Simulation summary

Crystal  Space group  Theory  Result
Ti3CoPt  P21/m  r2SCAN  energy above hull 122 meV/atom; cohesive energy 5.42 eV/atom; states at Fermi level 0.66 per eV per atom; unenhanced Sommerfeld coefficient 7.75 mJ/(mol K²); density 8.78 g/cm³; formation energy with spin-orbit coupling -0.531 eV/atom
calcium peroxide (CaO2)  C2/c  r2SCAN  vibrational entropy (50 K) 1.8 J/(mol K); vibrational entropy (100 K) 11.1 J/(mol K); vibrational entropy (200 K) 36.9 J/(mol K); vibrational entropy (298 K) 58.8 J/(mol K); vibrational entropy (600 K) 104.7 J/(mol K); vibrational entropy (1000 K) 141.3 J/(mol K)
MnGa5  I4/mcm  r2SCAN  energy above hull 89 meV/atom; cohesive energy 2.93 eV/atom; states at Fermi level 0.45 per eV per atom; unenhanced Sommerfeld coefficient 6.42 mJ/(mol K²); density 6.62 g/cm³
Sr3AlN3  P63/m  r2SCAN  isochoric heat capacity (50 K) 32.9 J/(mol K); isochoric heat capacity (100 K) 76.3 J/(mol K); isochoric heat capacity (200 K) 123.2 J/(mol K); isochoric heat capacity (298 K) 144.2 J/(mol K); isochoric heat capacity (600 K) 165.2 J/(mol K); isochoric heat capacity (1000 K) 170.8 J/(mol K)